Within r2SCAN, the Mg₅Zn (100) surface in P4/mmm, tetragonal (Mg₂Zn termination above 3 Mg and, on the other side, 3 Mg termination above Mg₂Zn) is found to have a mean surface energy of 0.86 J/m² and a mean tensile surface stress averaged over directions of 0.9 N/m.